First-principles data

HSE06 hybrid DFT run on SrSi7P10 in P1, interstitial Sr (remark: further charges may be stable) finished: (+/2+) defect level above the top of the valence band = 1.28 eV, (+/2+) defect level below the bottom of the conduction band = 0.08 eV, (0/+) defect level above the top of the valence band = 1.34 eV, donor ionization energy (0/+) = 0.02 eV
r2SCAN+rVV10 run on As1 Cd2 Cl2 in P21/c, No. 14 finished: effective mass mn* for electrons 6° away from [10−1] = 0.33 m0, me*[010] = 0.54 m0, effective mass mn* for electrons 3° away from [101] = 0.67 m0